First-principles data

[MACE-MPA-0 (machine-learned potential)] Co3 Fe1 (Pm3̄m): unit cell volume (Z = 1) = 45.23 Å³
[GGA-PBEsol] Co2 La1 Ru2 Y1 (P4̄m2): conventional cell volume (Z = 2) = 198.4 Å³
[GGA-PBEsol] C2 La2 O1 S1 (Cm): unit cell volume (Z = 2) = 244.0 Å³
[GGA-PBEsol] Au1 Os2 Sb3 Zr3 (Imm2): unit-cell volume = 383.6 Å³, number of formula units Z = 2
[r²SCAN] BaIr2P2 (P3121): cell volume = 304.9 Å³, number of atoms in the cell = 15
[HSE06] As2 B1 In2 N1 (P3m1): unit cell volume = 113.4 Å³, number of formula units Z = 1
[LDA] HfAgZn (P-6m2): unit-cell volume (3 atoms) = 49.14 Å³
[SCAN] wurtzite GaP (P6₃mc): volume of the unit cell (4 atoms) = 82.09 Å³
[HSE06] Bi1 Cu2 In4 Sb1 Te4 (C222): cell volume V (24 atoms) = 781.1 Å³
[MS2] rock-salt InN (Fm-3m): unit cell volume (Z = 4) = 99.95 Å³
[GGA-PBEsol] MgInCu (P4/nmm): volume of the unit cell = 111.7 Å³, number of atoms in the cell = 6
[LDA] α-MgH₂ (P4₂/mnm): unit cell volume (6 atoms) = 58.32 Å³, volume per atom = 9.720 Å³
[PET-OMat-S (machine-learned potential)] Al4 As3 Bi3 Ga2 (P3m1): cell volume (Z = 1) = 342.0 Å³
[GGA-PBEsol] B3 Ir4 Zn1 (Pmmm): unit cell volume (Z = 1) = 93.92 Å³, volume per atom = 11.74 Å³
[LDA] Al1 O4 V1 (Cmcm): volume of the conventional unit cell (Z = 4) = 250.5 Å³
[GGA-PBE] half-Heusler LiCdAs (F-43m): unit-cell volume (Z = 4) = 255.0 Å³, volume per atom = 21.25 Å³